DFT results

SnSi7 [Cm, no. 8]; GGA-PBEsol; cell volume: 345.4 Å³; number of formula units Z: 2
B2 nickel monoaluminide; MACE-MPA-0 (machine-learned potential); cell volume: 24.00 Å³; number of atoms in the cell: 2